First-principles data

crystal & symmetry & case & method & result \\
\hline
V2PaLaO8 & I-4, no. 82 & - & DFT (r2SCAN) & electron density of states mass 3.9 m_e; effective density of conduction states at 300 K 1.9e+20 per cm³; distance to the next conduction band of its spin 0.08 eV; distance to the conduction bottom of the other spin 0.08 eV; hole mass 5.1 m_e; hole density of states mass 7.4 m_e \\
Ir3Ge7 & Im-3m, no. 229 & conduction electrons & HSE06 + spin-orbit coupling & Seebeck coefficient at 600 K (doping 1e+18 per cm³) 50 μV/K; Seebeck coefficient at 600 K (doping 1e+19 per cm³) 49 μV/K; Seebeck coefficient at 600 K (doping 1e+20 per cm³) 37 μV/K; Seebeck coefficient at 600 K (doping 1e+21 per cm³) -42 μV/K \\